Simulation summary

SrMgSnSe4 (Fdd2)
functional: B3LYP
unit cell volume (224 atoms): 6944 Å³
volume per atom: 31.00 Å³